DFT results

Compound	Symmetry	Method	Remark	Dissociative chemisorption energy of NH3 with fragments on neighbouring sites at the r²SCAN level [eV]
ZrSc2N3(1 1 0) slab	I4/mmm, #139	r2SCAN	on (110), N next to Zr, H to N	-0.50